Calculated properties

compound  symmetry  functional  remark  result
FeMnPtNi  P2/m  PBEsol  not the ground state  cell volume V 48.80 Å³; number of atoms in the cell 4
ZnWN2  P63/mmc  r²SCAN  -  cell volume 78.64 Å³; number of atoms in the cell 8